First-principles data

We ran HSE06 on orthorhombic Ag2GeSe2Te in Imm2 (remark: doubtful) and found that its calculated energy gap is 0.38 eV.
We ran r²SCAN on tetragonal Ge4IrLa2Pd3 in P4mm and found that its number of 4d electrons per palladium atom in filled states is 9.2, its band center ε_4d − EF of occupied Pd states is -3.56 eV, its number of 4s electrons per germanium atom in filled states is 1.4, its band center ε_4s − EF of occupied Ge states is -8.96 eV, its number of 4p electrons per germanium atom in filled states is 2.8 and its band center ε_4p − EF of occupied Ge states is -3.25 eV.
When monoclinic MnO6SbSn in C2/c is calculated with r2SCAN+U, the manganese site moment is 3.48 μ_B.
When cubic cerium monotelluride in Fm-3m is calculated with r2SCAN+rVV10, the D(EF) is 1.01 per eV per atom.
We ran r²SCAN on cubic CeCu4Hg in F-43m and found that its Cu-site Vzz is -5.13 ×10²¹ V/m², its ηQ(Cu) is 0.01, its Cu quadrupolar coupling constant CQ (absolute value) is 27.3 MHz and its highest-frequency Cu NQR line is 13.6 MHz.
When orthorhombic CoCrFeO4 in Imma (at 600 K) is calculated with r2SCAN+U, the lattice contribution to the thermal conductivity is 12 W/(m·K), the lattice thermal conductivity without isotope scattering is 12 W/(m·K), the κL at 100 nm grain size is 7.5 W/(m·K), the phonon thermal diffusivity Dph is 3.4 mm²/s, the CV is 3.68 MJ/(m³ K) and the heat-capacity-weighted anharmonic phonon linewidth as a percentage of frequency is 1.9.
We ran PBEsol on hexagonal Al3Cr(0001) surface in P6_3/mmc (4.5 Å film) and found that its average DOS within approximately ±0.2 eV of the Fermi level is 0.798 states/eV per atom, its spin polarization around the Fermi energy is 12.71 %, its largest single-site spin moment (m_max) is 2.149 μ_B, its magnetocrystalline anisotropy per atom (positive favours an easy axis over an easy plane) is 0.017 meV/atom, its E_MCA/A of the film (> 0 for easy axis) is 0.088 mJ/m² and its orbital magnetic moment of the most magnetic element is 0.002 μ_B.
When Sn5SiO3 in P21 (gap: HSE06, wavelength: 365, period: 100, width: 30, height: 150) is calculated with Meep, on PBEsol, the wire-grid PER at 365 nm is 29.9 dB and the optical transmission through the wire-grid polarizer (WGP) at 365 nm is 66 %.